DFT results

Q: What does r2SCAN give for the 155Gd Mössbauer spectrum of KGd(SO4)2·H2O in P21/c?
A: The Gd isomer shift relative to the SmPd₃ source is 0.61 mm/s, the Gd quadrupole coupling constant is 2.41 mm/s, the electric field gradient Vzz at Gd is 5.48 ×10²¹ V/m² and the η of the EFG at Gd is 0.77.

Q: What does r2SCAN give for the 155Gd Mössbauer spectrum of GdOs2B2 in Fddd?
A: The Gd isomer shift relative to the SmPd₃ source is 0.46 mm/s, the Gd quadrupole coupling constant is -5.60 mm/s, the electric field gradient Vzz at Gd is -12.7 ×10²¹ V/m² and the η of the EFG at Gd is 0.57.

Q: What does r2SCAN give for the Mössbauer hyperfine parameters of 155Gd in Gd₂USe₅ in Pnma?
A: The Gd isomer shift relative to the SmPd₃ source is 0.66 mm/s, the Gd quadrupole coupling constant is 3.18 mm/s, the electric field gradient Vzz at Gd is 7.23 ×10²¹ V/m² and the η of the EFG at Gd is 0.90.

Q: What does r2SCAN give for the Mössbauer hyperfine parameters of 155Gd in LaGdNi₄In₂ in Pmm2?
A: The Gd isomer shift relative to the SmPd₃ source is 0.26 mm/s, the Gd quadrupole coupling constant is 2.44 mm/s, the electric field gradient Vzz at Gd is 5.54 ×10²¹ V/m² and the η of the EFG at Gd is 0.19.

Task: estimate the r2SCAN result for the 155Gd Mössbauer spectrum of Gd2(C2O4)(HPO3)2·4H2O in P-1.
Answer: Gd isomer shift relative to the SmPd₃ source 0.58 mm/s, Gd quadrupole coupling constant 2.23 mm/s, electric field gradient Vzz at Gd 5.07 ×10²¹ V/m² and η of the EFG at Gd 0.85

Q: What does r2SCAN give for the Mössbauer hyperfine parameters of 155Gd in GdPaMn₄Si₄ in P4/mmm?
A: The Gd isomer shift relative to the SmPd₃ source is 0.53 mm/s, the Gd quadrupole coupling constant is -1.56 mm/s, the electric field gradient Vzz at Gd is -3.54 ×10²¹ V/m² and the η of the EFG at Gd is 0.81.

Q: What does r2SCAN give for the 155Gd Mössbauer spectrum of SrGdCuSe2S in Cmcm?
A: The Gd isomer shift relative to the SmPd₃ source is 0.55 mm/s, the Gd quadrupole coupling constant is -0.70 mm/s, the electric field gradient Vzz at Gd is -1.60 ×10²¹ V/m² and the η of the EFG at Gd is 0.95.